Computed values

NbPa3K4O12 (Im-3m, no. 229) by r²SCAN shifted to the HSE06 gap -> long-wavelength limit of the optical refractive index n∞ 1.99, ε∞ 3.97, index of refraction n for 589 nm light 2.04, V-number 29, direct-transition absorption onset at α = 1 × 10⁴ cm⁻¹ 5.12 eV, theoretical E_onset − Eg 0.34 eV